r2SCAN meta-GGA predicts that the ScGa(BO3)2(10-14) surface (R-3) (top layer O, then O and ScGaB2O2) has a surface energy per unit area of 0.9 J/m^2.

HSE06 hybrid DFT predicts that Ag4InF7 (P-1) has a calculated minimum direct energy gap of 1.88 eV and a calculated Eg^SOC of 1.85 eV.

DFT (PBEsol) gives SnGe9 (R3m) (remark: without LO-TO splitting) a highest Γ-point phonon frequency of 279 cm^-1.

r2SCAN+rVV10 predicts that amorphous Zr69Si25Hf6 oxide (remark: a learned potential made the glass) has an ion-clamped dielectric constant of 4.15 and a static dielectric constant (electronic + ionic) of 18.0.

HSE06 hybrid DFT gives HfRu2Si2 (I4/mmm) an elastic constant C33 of 363.2 GPa, an elastic constant C44 of 79.80 GPa, a Poisson's ratio (Voigt–Reuss–Hill average) of 0.302, a longitudinal sound velocity vl (polycrystalline) of 6.034 km/s, an aggregate shear-wave velocity VS of 3.215 km/s and a θD^el of 431.7 K.

r2SCAN meta-GGA gives La2RuIn8 (P4/mmm) an EFG tensor eigenvalue Vzz for La of -0.17 ×10²¹ V/m², an EFG asymmetry parameter η at the La site of 0.00, an absolute value of the nuclear quadrupole coupling constant of lanthanum of 0.847 MHz, a highest NQR transition frequency for La of 0.182 MHz, an EFG tensor eigenvalue Vzz for Ru of -1.43 ×10²¹ V/m² and an EFG asymmetry parameter η at the Ru site of 0.00.

HSE06 hybrid DFT predicts that InGa4As5 (Cm) has a formation energy of -0.4 eV per atom.

r2SCAN meta-GGA gives Ca2Zn3Ga4Si (P-4m2) an atomic volume of 19 A^3/atom.